[PET-OMat-S (machine-learned potential)] magnetite (iron(II,III) oxide): unit-cell volume (56 atoms) = 629.2 Å³
[r2SCAN+rVV10] tetragonal Ba2ZrSe4 (P42/ncm): cell volume V (Z = 4) = 878.1 Å³
[DFT-r2SCAN] monoclinic Ge2(CN2)N2 (Pc): conventional cell volume (Z = 2) = 200.6 Å³
[r2SCAN+rVV10] hexagonal NaScI3 (P-6c2): volume of the conventional unit cell (10 atoms) = 336.5 Å³, volume per atom = 33.65 Å³